Calculated properties

Sr5MgZn4 [P4/mmm] by r2SCAN meta-GGA => Re ε_r at 633 nm wavelength -6.4, dielectric loss factor ε″ at 633 nm wavelength 12
orthorhombic ruthenium iridium oxide (Ru7IrO16) [Immm] by r2SCAN meta-GGA => elastic stiffness constant C44 125 GPa, elastic stiffness constant C55 122 GPa, elastic stiffness constant C66 30.7 GPa
hexagonal titanium gallium arsenide (Ti6Ga2As) [P-62m], (10-10) face, 18.1 Å film by rMS-RPBEl => D(E) averaged from about 0.2 eV below to about 0.2 eV above E_F 0.975 states/eV per atom
orthorhombic Ca2Ni2Rh intermetallic [Immm] by r2SCAN meta-GGA => incompressibility 83 GPa